Computed values

crystal  symmetry  system  functional  energy to create one oxygen vacancy on a crystal facet [eV]
CaV<sub>3</sub>O<sub>8</sub>  No. 11  element: O  r2SCAN+U  2.29